| crystal | space group | method | remark | mean atomic volume [Å³/atom] |
|---|---|---|---|---|
| MnMo5 | Cmmm | PET-OMat-S (machine-learned potential) | not the ground state | 15.0 |
| monoclinic RuAsSe | P21/c, monoclinic | r2SCAN+rVV10 | - | 17.5 |